{"formula": "GeLi2Pd", "sg": "Fm-3m, No. 225", "xc": "r²SCAN", "formation energy [eV per atom]": -0.38}
{"formula": "FeLi2O4Si", "sg": "P-42c, No. 112", "xc": "r2SCAN+U", "formation energy [eV per atom]": -2.39}
{"formula": "I4La2O2Zn", "sg": "P-4m2, No. 115", "xc": "r2SCAN+D4", "formation energy [eV per atom]": -2.30}
{"formula": "Co2IrTa", "sg": "P4/mmm, No. 123", "xc": "r²SCAN", "remark": "doubtful: it includes the strain energy of another functional's geometry", "formation energy [eV per atom]": -0.31}
{"formula": "B3C4CaN", "sg": "P-6m2, No. 187", "xc": "HSE06", "formation energy [eV per atom]": -0.49}
{"formula": "GeZn2Zr", "sg": "P4/mmm, No. 123", "xc": "SevenNet-0 (machine-learned potential)", "formation energy [eV per atom]": -0.44}
{"formula": "Cs2F6KLu", "sg": "Fm-3m, No. 225", "xc": "r²SCAN", "formation energy [eV per atom]": -3.59}
{"formula": "BeHPO4·2H2O", "sg": "P1, No. 1", "xc": "r2SCAN+rVV10", "formation energy [eV per atom]": -1.75}